First-principles data

r²SCAN with spin–orbit coupling gives conduction electrons in CuNaTe (P4/nmm) a thermopower S with 1e+18 carriers/cm³ at 900 K of -438 μV/K, a thermopower S with 1e+19 carriers/cm³ at 900 K of -261 μV/K and a thermopower S with 1e+20 carriers/cm³ at 900 K of -178 μV/K.
HSE06 with spin–orbit coupling gives conduction electrons in Ti2ZnCaO6 (C2/c) a thermopower S with 1e+18 carriers/cm³ at 900 K of -801 μV/K, a thermopower S with 1e+19 carriers/cm³ at 900 K of -603 μV/K, a thermopower S with 1e+20 carriers/cm³ at 900 K of -404 μV/K and a thermopower S with 1e+21 carriers/cm³ at 900 K of -202 μV/K.
HSE06 with spin–orbit coupling predicts that holes in K2ZrO3 (Pnma) has a thermopower S with 1e+18 carriers/cm³ at 900 K of 800 μV/K, a thermopower S with 1e+19 carriers/cm³ at 900 K of 602 μV/K, a thermopower S with 1e+20 carriers/cm³ at 900 K of 404 μV/K and a thermopower S with 1e+21 carriers/cm³ at 900 K of 210 μV/K.
r²SCAN with spin–orbit coupling gives conduction electrons in GaLuO3 (P6_3cm) a thermopower S with 1e+18 carriers/cm³ at 900 K of -511 μV/K, a thermopower S with 1e+19 carriers/cm³ at 900 K of -315 μV/K and a thermopower S with 1e+20 carriers/cm³ at 900 K of -141 μV/K.
r²SCAN with spin–orbit coupling gives electrons in Ba6SrZr(BO3)6 (R-3) (remark: The electrons are so heavy that they may hop rather than move in bands, which the calculation assumes) a thermopower S with 1e+18 carriers/cm³ at 900 K of -799 μV/K, a thermopower S with 1e+19 carriers/cm³ at 900 K of -601 μV/K, a thermopower S with 1e+20 carriers/cm³ at 900 K of -402 μV/K and a thermopower S with 1e+21 carriers/cm³ at 900 K of -200 μV/K.
HSE06 with spin–orbit coupling predicts that valence-band holes in 3R beta-CuSCN has a thermopower S with 1e+18 carriers/cm³ at 900 K of 686 μV/K, a thermopower S with 1e+19 carriers/cm³ at 900 K of 488 μV/K, a thermopower S with 1e+20 carriers/cm³ at 900 K of 293 μV/K and a thermopower S with 1e+21 carriers/cm³ at 900 K of 120 μV/K.
HSE06 with spin–orbit coupling gives holes in NaCd4P3 (R-3m) a thermopower S with 1e+18 carriers/cm³ at 900 K of 226 μV/K, a thermopower S with 1e+19 carriers/cm³ at 900 K of 431 μV/K, a thermopower S with 1e+20 carriers/cm³ at 900 K of 247 μV/K and a thermopower S with 1e+21 carriers/cm³ at 900 K of 104 μV/K.
HSE06 with spin–orbit coupling gives valence-band holes in CaSr5Te6 (C2/m) a thermopower S with 1e+18 carriers/cm³ at 900 K of 605 μV/K, a thermopower S with 1e+19 carriers/cm³ at 900 K of 408 μV/K, a thermopower S with 1e+20 carriers/cm³ at 900 K of 218 μV/K and a thermopower S with 1e+21 carriers/cm³ at 900 K of 75 μV/K.
r²SCAN with spin–orbit coupling predicts that conduction electrons in SnYF7 (P2_1/c) has a thermopower S with 1e+18 carriers/cm³ at 900 K of -610 μV/K, a thermopower S with 1e+19 carriers/cm³ at 900 K of -412 μV/K, a thermopower S with 1e+20 carriers/cm³ at 900 K of -221 μV/K and a thermopower S with 1e+21 carriers/cm³ at 900 K of -57 μV/K.
HSE06 with spin–orbit coupling predicts that valence-band holes in Sb4O5Cl2 (P2_1/c) has a thermopower S with 1e+18 carriers/cm³ at 900 K of 587 μV/K, a thermopower S with 1e+19 carriers/cm³ at 900 K of 390 μV/K, a thermopower S with 1e+20 carriers/cm³ at 900 K of 210 μV/K and a thermopower S with 1e+21 carriers/cm³ at 900 K of 106 μV/K.
HSE06 with spin–orbit coupling predicts that valence-band holes in Y2Se2S (Cmcm) has a thermopower S with 1e+18 carriers/cm³ at 900 K of 585 μV/K, a thermopower S with 1e+19 carriers/cm³ at 900 K of 389 μV/K, a thermopower S with 1e+20 carriers/cm³ at 900 K of 204 μV/K and a thermopower S with 1e+21 carriers/cm³ at 900 K of 83 μV/K.
HSE06 with spin–orbit coupling predicts that valence-band holes in Y2GeO7C (P-1) (remark: The holes are so heavy that they may hop rather than move in bands, which the calculation assumes) has a thermopower S with 1e+18 carriers/cm³ at 900 K of 791 μV/K, a thermopower S with 1e+19 carriers/cm³ at 900 K of 592 μV/K, a thermopower S with 1e+20 carriers/cm³ at 900 K of 393 μV/K and a thermopower S with 1e+21 carriers/cm³ at 900 K of 189 μV/K.
HSE06 with spin–orbit coupling predicts that valence-band holes in Fe2P-type Pt2Ge has a thermopower S with 1e+18 carriers/cm³ at 900 K of 8 μV/K, a thermopower S with 1e+19 carriers/cm³ at 900 K of 8 μV/K, a thermopower S with 1e+20 carriers/cm³ at 900 K of 8 μV/K and a thermopower S with 1e+21 carriers/cm³ at 900 K of 7 μV/K.
r²SCAN with spin–orbit coupling predicts that valence-band holes in spinel Rh2MgO4 (Fd-3m) (remark: The undoped crystal's own electrons and holes change the coefficient by 10 μV/K or more up to 10¹⁸ per cm³ at 900 K, and the second set's often at heavier doping and lower temperature too. Those values hang on the gap, and on giving electrons and holes the same relaxation time. r2SCAN usually makes a gap too narrow. HSE06 gives these bands a gap of 3.12 eV; The holes are so heavy that they may hop rather than move in bands, which the calculation assumes) has a thermopower S with 1e+18 carriers/cm³ at 900 K of 716 μV/K, a thermopower S with 1e+19 carriers/cm³ at 900 K of 708 μV/K, a thermopower S with 1e+20 carriers/cm³ at 900 K of 512 μV/K and a thermopower S with 1e+21 carriers/cm³ at 900 K of 314 μV/K.
r²SCAN with spin–orbit coupling gives holes in ScAl2F9 (P-3m1) a thermopower S with 1e+18 carriers/cm³ at 900 K of 891 μV/K, a thermopower S with 1e+19 carriers/cm³ at 900 K of 692 μV/K, a thermopower S with 1e+20 carriers/cm³ at 900 K of 494 μV/K and a thermopower S with 1e+21 carriers/cm³ at 900 K of 295 μV/K.
r²SCAN with spin–orbit coupling predicts that electrons in K2CdP2O7 (C2/c) has a thermopower S with 1e+18 carriers/cm³ at 900 K of -553 μV/K, a thermopower S with 1e+19 carriers/cm³ at 900 K of -356 μV/K and a thermopower S with 1e+20 carriers/cm³ at 900 K of -170 μV/K.